| formula | symmetry | case | functional | result | lab value |
|---|---|---|---|---|---|
| Rb2Li2SiO4 | #2 | Si on the Li site, Wyckoff position 2i (0.43, 0.19, 0.44) | DD-RSH-CAM | (3+/+) defect level above the top of the valence band 4.36 eV; (3+/+) defect level below the bottom of the conduction band 3.88 eV | - |
| Ga4AlSb5 | R3m | Si on Al's site | HSE06 | (+/0) defect level above the top of the valence band 0.96 eV; (+/0) defect level below the bottom of the conduction band 0.00 eV | - |
| 10H-zinc monosulfide | #186 | Cu replacing Zn, Wyckoff position 2b at (1/3, 2/3, 0.4) | HSE06 | (0/-) defect level above the top of the valence band 1.09 eV; (0/-) defect level below the bottom of the conduction band 2.30 eV | ZnS (phase not stated): defect level above the valence band = 1.15 eV (for Cu, singly charged activator (acceptor), optical), defect level above the valence band = 1250 meV (for Cu, acceptor) |
| palladium thiophosphate | #164 | N replacing S, Wyckoff position 6i (0.18, 0.82, 0.19) | HSE06 | (0/-) defect level above the top of the valence band 1.13 eV; (0/-) defect level below the bottom of the conduction band 1.47 eV | - |